First-principles data

Within r²SCAN+rVV10 with HSE06 band edges, hexagonal InGaO3(10-10) on trigonal BiPO4(0001) is found to have a valence offset (film less substrate) of -0.62 eV.
tetragonal Ca4Bi2O(001) on orthorhombic GeAsSe(001) was studied in r²SCAN+rVV10 with HSE06 band edges, where its valence offset (film less substrate) equals 2.59 eV and its conduction offset (film less substrate) equals 1.24 eV.
orthorhombic LaYO3(100) on cubic TiPtGe(110) was studied in r²SCAN+rVV10 with HSE06 band edges, where its valence offset (film less substrate) equals -3.17 eV and its conduction offset (film less substrate) equals 1.68 eV.
cubic SiGe(110) on tetragonal AgAuF4(110) was studied in r²SCAN+rVV10 with HSE06 band edges, where its valence offset (film less substrate) equals 0.81 eV and its conduction offset (film less substrate) equals -0.49 eV.
Fm-3m GeTe(110) on P-4m2 InGaAs2(100) [zincblende (110)] was studied in r²SCAN+rVV10 with HSE06 band edges, where its valence offset (film less substrate) equals 0.605 eV and its conduction offset (film less substrate) equals 0.328 eV.
Within r²SCAN+rVV10 with HSE06 band edges, trigonal CaI2(0001) on hexagonal LaBr3(10-10) is found to have a valence offset (film less substrate) of 0.623 eV and a conduction offset (film less substrate) of 0.498 eV.
hexagonal BN(0001) on monoclinic As2Se3(010) was studied in r²SCAN+rVV10 with HSE06 band edges, where its valence offset (film less substrate) equals -0.981 eV and its conduction offset (film less substrate) equals 2.57 eV.
Cmce Bi2TeO6(010) on P-3m1 Mg3Sb2(0001) was studied in r²SCAN+rVV10 with HSE06 band edges, where its valence offset (film less substrate) equals -2.82 eV and its conduction offset (film less substrate) equals -0.373 eV.